Computed values

formula; space group; theory; ε2^inter(0.5 eV); ε2^inter(0.75 eV); ε2^inter(1 eV); ε2^inter(1.25 eV); ε2^inter(1.5 eV); ε2^inter(2 eV)
tetragonal Ba-Au-Zn-Sn compound Ba₂Au₄ZnSn₃; P-4m2, No. 115; r²SCAN; 37; 28; 30; 22; 19; 18
cubic Pd-In compound Pd₃In; Pm-3m, No. 221; r²SCAN; 31; 23; 26; 22; 33; 25
rhombohedral Ba-Pd-Ag-In compound BaPdAg₂In₄; R-3m, No. 166; r²SCAN; 54; 36; 25; 17; 16; 21
Mg3Ir3Ga2B; P-62m; r²SCAN; 55; 53; 28; 22; 19; 15